DFT results

formula & space group & system & method & remark & result \\
\hline
TiTa$_{2}$B$_{6}$ & #191 & - & DFT-r2SCAN & - & bulk modulus 300 GPa \\
Ta$_{2}$Pd$_{2}$GeSi & #26 & - & DFT-HSE06 & - & formation energy -0.64 eV/atom \\
KFeHBP2O9 & P-1 & - & r2SCAN+U & - & largest spin moment within a sphere 4.06 μB \\
MgZnO2 & P4/mmm & -3% uniaxial strain along [110] & rigid-ion Morse (force field) & - & energy relative to the unstrained cell 7.454 meV/atom; uniaxial stress, positive in tension -9.102 GPa \\
Ir$_{2}$PdZn$_{8}$ & #65 & - & DFT-r2SCAN & - & permittivity at 633 nm (ε1) -7.9; permittivity at 633 nm (ε2) 16 \\
SrAg$_{2}$GeS$_{4}$ & #23 & - & DFT-r2SCAN & - & gap slope with pressure -18.1 meV/GPa; theoretical gap slope with log volume 0.81 eV; theoretical least direct gap slope with log volume 1.71 eV; hydrostatic bulk modulus 45.0 GPa \\
fluorite-type LuH2 & Fm-3m & - & DFT-r2SCAN & - & unscreened plasma energy of free electrons 5.28 eV; lowest plasmon 1.82 eV; interband onset 2.37 eV; width of clear window above plasmon 0.55 eV; sunlight absorbed by an opaque piece 44 %; daylight through a 10 nm film 87 % \\
La2TiIr3P4 & P-4m2 & - & DFT-r2SCAN & - & states at the Fermi level per eV per atom of its element (La 5d) 0.21; states at the Fermi level per eV per atom of its element (La 4f) 0.045; states at the Fermi level per eV per atom of its element (Ti 3d) 0.63; states at the Fermi level per eV per atom of its element (Ir 5d) 0.23; states at the Fermi level per eV per atom of its element (P 3p) 0.11 \\
cubic AlSb(100) covered by monoclinic Ni$_{3}$Sn$_{4}$(001) & - & - & r2SCAN+rVV10 & - & shortest distance across 2.31 Å; interface dipole -0.233 eV \\
Pb$_{4}$SeS$_{2}$Te & #12 & - & DFT-HSE06 & - & density 7.835 g/cm³; mean distance to the nearest neighbour 3.038 Å; lattice constant a 14.44 Å; lattice constant b 4.350 Å; lattice constant c 7.530 Å; β of the conventional cell 99.94 ° \\
tetragonal AgInS$_{2}$(110) covered by hexagonal YB$_{2}$(11$\bar{2}$0) & - & - & r2SCAN+rVV10 & this method failed a lab check: work of separation & work of separation 2.12 J/m² \\
MnRuP & Amm2 & - & DFT-r2SCAN & - & electrons per atom (filled shells, Mn 3d) 5.8; band centre from the Fermi level (filled shells, Mn 3d) -2.77 eV; electrons per atom (filled shells, Ru 4d) 7.3; band centre from the Fermi level (filled shells, Ru 4d) -2.87 eV; electrons per atom (filled shells, P 3p) 3.6; band centre from the Fermi level (filled shells, P 3p) -5.63 eV \\